Formula & Symmetry & System & Theory & Remark & Result \\
\hline
MnMgLa$_2$O$_6$ & R-3, no. 148 & - & r2SCAN+U & - & rms atomic displacement of lanthanum per Cartesian direction at 0 K 0.034 Å; rms atomic displacement of magnesium per Cartesian direction at 0 K 0.046 Å; rms atomic displacement of manganese per Cartesian direction at 0 K 0.033 Å; rms atomic displacement of oxygen per Cartesian direction at 0 K 0.058 Å \\
Al$_4$La$_3$Si$_4$ & Immm, no. 71 & - & r2SCAN & - & plasma energy 3.44 eV; rms electron group velocity at E$_F$ 4.30 ×10⁵ m/s; product of resistivity and mean free path 19.9 ×10⁻¹⁶ Ω m²; minimum unscreened plasma frequency 3.35 eV; maximum plasma energy ħω_p 3.55 eV; product of resistivity and electron mean free path along the most favourable axis 18.3 ×10⁻¹⁶ Ω m² \\
In$_3$Ni$_2$ & P-3m1, no. 164 & - & r2SCAN & - & ρλ along the c-axis 19.78 10⁻¹⁶ Ω m² \\
Al$_3$Hf$_2$Sc$_3$ & Immm, no. 71 & - & r2SCAN & - & DOS at E$_F$ with SOC 0.55 per eV per atom; cohesive energy including spin-orbit coupling 4.68 eV/atom \\
ZnZr$_4$C$_2$S & P-6m2, no. 187 & - & r2SCAN & - & orbital-resolved DOS at E$_F$ for Zr 4d (eV⁻¹ per Zr atom) 0.81; orbital-resolved DOS at E$_F$ for Zn 3d (eV⁻¹ per Zn atom) 0.018; orbital-resolved DOS at E$_F$ for C 2p (eV⁻¹ per C atom) 0.13; orbital-resolved DOS at E$_F$ for S 3p (eV⁻¹ per S atom) 0.044 \\
Ni$_2$P$_2$Se$_3$S$_3$ & P1, no. 1 & - & r2SCAN+rVV10 & - & nickel phonon band centre 153 cm-1; phosphorus phonon band centre 395 cm-1; selenium phonon band centre 150 cm-1; sulfur phonon band centre 253 cm-1 \\
LaMn2Si2B & P4/mmm & (100) surface, ending in MnSi2 over LaMnB & r2SCAN & - & E$_{vac}$ − E$_F$ 5.0 eV \\
RhPtP & Pcca & - & r2SCAN & - & DOS at E$_F$ with SOC 0.41 per eV per atom; cohesive energy including spin-orbit coupling 5.17 eV/atom \\
rubidium aluminate (RbAlO$_2$) & I-42d, no. 122 & - & HSE06 & - & computed band gap E$_g$ 5.6 eV \\
Na3NpO4(OH)2 & Fdd2 & - & r2SCAN & - & computed smallest direct gap 1.73 eV; computed E$_{gap}$ with SO coupling 1.36 eV \\
La2GaFeO6 & R-3 & - & SevenNet-l3i5 (machine-learned potential) & not the ground state & frequency of the lowest Γ-point optical mode (negative values denote imaginary frequencies) 20.70 cm-1 \\
cubic Laves phase PrMg$_2$(110)/cubic BAs(110) & - & - & r2SCAN+rVV10 & this method failed a lab check: work of separation & work of interfacial separation 2.49 J/m² \\
SrLa2ZrO6 & R3 & - & r2SCAN shifted to the HSE06 gap & - & absorption threshold for vertical transitions at α = 1 μm⁻¹ 5.98 eV; computed absorption threshold measured from the band-gap energy 0.31 eV; absorption threshold for vertical transitions at α = 10 μm⁻¹ 6.15 eV; direct-transition absorption coefficient α(589 nm) 0.00 per μm; photovoltaic efficiency limit of a 0.5 μm film from direct optical transitions 0.0 % \\
Y4AlGe8 & Pmm2 & - & r2SCAN & - & reflectivity at 450 nm 52 %; reflectivity at 550 nm 58 %; reflectivity at 633 nm 62 %; reflectivity at 650 nm 63 % \\
Mn$_2$W & P6$_3$/mmc, no. 194 & - & r2SCAN & - & V$_{zz}$ at the W nucleus 8.95 ×10²¹ V/m²; W quadrupolar asymmetry parameter η$_Q$ 0.84 \\
Fe$_3$Sc$_2$Si & P6$_3$/mmc, no. 194 & - & r2SCAN & - & orbital-resolved DOS at E$_F$ for Sc 3d (eV⁻¹ per Sc atom) 0.10; orbital-resolved DOS at E$_F$ for Fe 3d (eV⁻¹ per Fe atom) 0.24; orbital-resolved DOS at E$_F$ for Si 3p (eV⁻¹ per Si atom) 0.079 \\